Computed values

compound & symmetry & theory & result \\
\hline
Ir3RhSr2Si4 & P-4m2 & r2SCAN & interband part of Im ε(ω) at a photon energy of 0.5 eV 59; interband part of Im ε(ω) at a photon energy of 0.75 eV 51; interband part of Im ε(ω) at a photon energy of 1 eV 42; interband part of Im ε(ω) at a photon energy of 1.25 eV 34; interband part of Im ε(ω) at a photon energy of 1.5 eV 24; interband part of Im ε(ω) at a photon energy of 2 eV 11 \\
Al2PdHf2 & P4/mbm & r2SCAN & interband part of Im ε(ω) at a photon energy of 3 eV 14; interband part of Im ε(ω) at a photon energy of 5 eV 7.2 \\
Rh7Ni2Y3 & R-3m & r2SCAN & interband part of Im ε(ω) at a photon energy of 0.5 eV 92; interband part of Im ε(ω) at a photon energy of 0.75 eV 79; interband part of Im ε(ω) at a photon energy of 1 eV 64; interband part of Im ε(ω) at a photon energy of 1.25 eV 52; interband part of Im ε(ω) at a photon energy of 1.5 eV 41; interband part of Im ε(ω) at a photon energy of 2 eV 27 \\
Y2Ni3PtP4 & P-4m2 & r2SCAN & interband part of Im ε(ω) at a photon energy of 3 eV 12; interband part of Im ε(ω) at a photon energy of 5 eV 8.6 \\
Nb5Ga2Sb & I4/mcm & r2SCAN & interband part of Im ε(ω) at a photon energy of 3 eV 16; interband part of Im ε(ω) at a photon energy of 5 eV 9.7 \\
LaAl6 & P4/nbm & r2SCAN & interband part of Im ε(ω) at a photon energy of 0.5 eV 56; interband part of Im ε(ω) at a photon energy of 0.75 eV 65; interband part of Im ε(ω) at a photon energy of 1 eV 59; interband part of Im ε(ω) at a photon energy of 1.25 eV 49; interband part of Im ε(ω) at a photon energy of 1.5 eV 41; interband part of Im ε(ω) at a photon energy of 2 eV 33 \\
Al2ZnAu8 & C2/m & r2SCAN & interband part of Im ε(ω) at a photon energy of 0.5 eV 67; interband part of Im ε(ω) at a photon energy of 0.75 eV 48; interband part of Im ε(ω) at a photon energy of 1 eV 49; interband part of Im ε(ω) at a photon energy of 1.25 eV 52; interband part of Im ε(ω) at a photon energy of 1.5 eV 41; interband part of Im ε(ω) at a photon energy of 2 eV 21 \\
vanadium diselenide & P6_3/mmc & r2SCAN+rVV10 & interband part of Im ε(ω) at a photon energy of 0.5 eV 8.1; interband part of Im ε(ω) at a photon energy of 0.75 eV 6.5; interband part of Im ε(ω) at a photon energy of 1 eV 11; interband part of Im ε(ω) at a photon energy of 1.25 eV 13; interband part of Im ε(ω) at a photon energy of 1.5 eV 17; interband part of Im ε(ω) at a photon energy of 2 eV 13 \\
Pt5Cu2 & C2/c & r2SCAN & interband part of Im ε(ω) at a photon energy of 3 eV 13; interband part of Im ε(ω) at a photon energy of 5 eV 5.4 \\
Bi5In5La2 & C2/m & r2SCAN+rVV10 & interband part of Im ε(ω) at a photon energy of 0.5 eV 115; interband part of Im ε(ω) at a photon energy of 0.75 eV 80; interband part of Im ε(ω) at a photon energy of 1 eV 52; interband part of Im ε(ω) at a photon energy of 1.25 eV 38; interband part of Im ε(ω) at a photon energy of 1.5 eV 31; interband part of Im ε(ω) at a photon energy of 2 eV 25 \\
Al2GaCu & Cmcm & r2SCAN & interband part of Im ε(ω) at a photon energy of 0.5 eV 65; interband part of Im ε(ω) at a photon energy of 0.75 eV 67; interband part of Im ε(ω) at a photon energy of 1 eV 67; interband part of Im ε(ω) at a photon energy of 1.25 eV 50; interband part of Im ε(ω) at a photon energy of 1.5 eV 48; interband part of Im ε(ω) at a photon energy of 2 eV 32 \\
InCu2Sr2 & Cmmm & r2SCAN & interband part of Im ε(ω) at a photon energy of 3 eV 9.0; interband part of Im ε(ω) at a photon energy of 5 eV 3.0 \\
Zn2AgPd & P4/mmm & r2SCAN & interband part of Im ε(ω) at a photon energy of 0.5 eV 44; interband part of Im ε(ω) at a photon energy of 0.75 eV 18; interband part of Im ε(ω) at a photon energy of 1 eV 7.1; interband part of Im ε(ω) at a photon energy of 1.25 eV 3.2; interband part of Im ε(ω) at a photon energy of 1.5 eV 2.1; interband part of Im ε(ω) at a photon energy of 2 eV 1.7 \\
Al4ZnY5 & P4/mmm & r2SCAN & interband part of Im ε(ω) at a photon energy of 0.5 eV 16; interband part of Im ε(ω) at a photon energy of 0.75 eV 8.9; interband part of Im ε(ω) at a photon energy of 1 eV 15; interband part of Im ε(ω) at a photon energy of 1.25 eV 26; interband part of Im ε(ω) at a photon energy of 1.5 eV 38; interband part of Im ε(ω) at a photon energy of 2 eV 31 \\
SnRu2Y2 & Immm & r2SCAN & interband part of Im ε(ω) at a photon energy of 0.5 eV 58; interband part of Im ε(ω) at a photon energy of 0.75 eV 33; interband part of Im ε(ω) at a photon energy of 1 eV 23; interband part of Im ε(ω) at a photon energy of 1.25 eV 28; interband part of Im ε(ω) at a photon energy of 1.5 eV 29; interband part of Im ε(ω) at a photon energy of 2 eV 18 \\
Zn3PtRh2Zr3 & P-62m & r2SCAN & interband part of Im ε(ω) at a photon energy of 3 eV 16; interband part of Im ε(ω) at a photon energy of 5 eV 9.6 \\